First-principles data

crystal & symmetry & system & theory & result \\
\hline
YPtP & #187 & - & PET-OMAD-S (machine-learned potential) & lowest optical phonon at the zone centre (negative if imaginary) 95.53 cm⁻¹ \\
Ga2In2Te5Se & Cm & - & HSE06+D3(BJ) & lowest optical phonon at the zone centre (negative if imaginary) 28.52 cm⁻¹ \\
orthorhombic platinum monogermanide & - & (001)-plane biaxial strain: +3% & GGA-PBEsol & lowest optical phonon at the zone centre (negative if imaginary) 25.19 cm⁻¹ \\
Sc₃CuRh₂Ga₃ & #189 & - & PET-OMAD-S (machine-learned potential) & lowest optical phonon at the zone centre (negative if imaginary) 89.97 cm⁻¹ \\
Pb₂Hg₄Se₃S₃ & #1 & - & r²SCAN & lowest optical phonon at the zone centre (negative if imaginary) 14.97 cm⁻¹ \\
Mg₃CdO₄ & #187 & - & GGA-PBEsol & lowest optical phonon at the zone centre (negative if imaginary) 110.0 cm⁻¹; mean electronic relative permittivity 3.657; long-wavelength refractive index (mean over directions) 1.912 \\
Be₃MgSeTe₃ & #160 & -1.6% uniaxial deformation along [0001] & GFN1-xTB (tight binding) & lowest optical phonon at the zone centre (negative if imaginary) 48.74 cm⁻¹ \\
LaNaO₂ & #166 & - & GGA-PBEsol & lowest optical phonon at the zone centre (negative if imaginary) -56.25 cm⁻¹ \\
Tl₄Pt₂S₂TeSe & #8 & - & r²SCAN & lowest optical phonon at the zone centre (negative if imaginary) 15.93 cm⁻¹ \\
LiSc₂TaO₆ & #146 & (0001)-plane biaxial strain: +2.25% & MACE-MPA-0 (machine-learned potential) & lowest optical phonon at the zone centre (negative if imaginary) 125.8 cm⁻¹ \\
LiYAuGa & F-43m & - & HSE & lowest optical phonon at the zone centre (negative if imaginary) 78.24 cm⁻¹ \\
YScCu₂Ga₂ & #164 & at 3 GPa & SevenNet-0 (machine-learned potential) & lowest optical phonon at the zone centre (negative if imaginary) 76.49 cm⁻¹ \\
RbKNaTiOF5 & Imm2 & - & GGA-PBEsol & lowest optical phonon at the zone centre (negative if imaginary) 30.84 cm⁻¹ \\
ε-indium(III) sulfide & - & -3% biaxial strain in (112̄0), no Poisson relaxation & HSE & lowest optical phonon at the zone centre (negative if imaginary) 65.71 cm⁻¹ \\
WNbAs2P2 & Cm & - & PET-OMAD-S (machine-learned potential) & lowest optical phonon at the zone centre (negative if imaginary) 132.8 cm⁻¹ \\
Sn₆STe₅ & #164 & (101̄0)-plane biaxial strain: -1.5% & PET-OMat-S (machine-learned potential) & lowest optical phonon at the zone centre (negative if imaginary) -48.36 cm⁻¹ \\
MgRuIrGa & #216 & - & GGA-PBEsol & lowest optical phonon at the zone centre (negative if imaginary) 131.4 cm⁻¹; electron-phonon coupling constant λ 0.476; electrons' mean free path at 300 K 5.348 nm \\
AgHgPTe₄ & #7 & - & GGA-PBEsol & lowest optical phonon at the zone centre (negative if imaginary) 23.57 cm⁻¹ \\
platinum digermanide (PtGe₂) & #225 & using the PtSn₂ cell parameters & GGA-PBEsol & lowest optical phonon at the zone centre (negative if imaginary) 76.83 cm⁻¹ \\
Ti2Pd3 & C2/m & - & GGA-PBEsol & lowest optical phonon at the zone centre (negative if imaginary) 121.0 cm⁻¹ \\
Sr₃Ca₃SnS₈ & #166 & - & r²SCAN+D3(BJ)-ATM & lowest optical phonon at the zone centre (negative if imaginary) 73.83 cm⁻¹; mean electronic relative permittivity 4.540; long-wavelength refractive index (mean over directions) 2.131 \\
Ca₂Ti₃O₈ & #12 & at 15 GPa & GGA-PBEsol & lowest optical phonon at the zone centre (negative if imaginary) 119.9 cm⁻¹; mean electronic relative permittivity 4.968; long-wavelength refractive index (mean over directions) 2.229 \\
BaAgC2 & P4/mmm & - & SevenNet-l3i5 (machine-learned potential) & lowest optical phonon at the zone centre (negative if imaginary) -152.2 cm⁻¹ \\
Cd₃SnTe₄ & #121 & - & PET-OMAD-S (machine-learned potential) & lowest optical phonon at the zone centre (negative if imaginary) 23.64 cm⁻¹ \\